{"compound": "InSb3S6", "space_group": "P21/m", "system": "(001) surface, ending in S over Sb and S, from the bulk band edges", "method": "r²SCAN+rVV10", "CBM depth below vacuum [eV]": 4.5}
{"compound": "(110)-oriented SrAgBi surface", "space_group": "F-43m, no. 216", "system": "thickness t = 12.5 Å", "method": "r²SCAN+D3(BJ)", "CBM depth below vacuum [eV]": 3.3}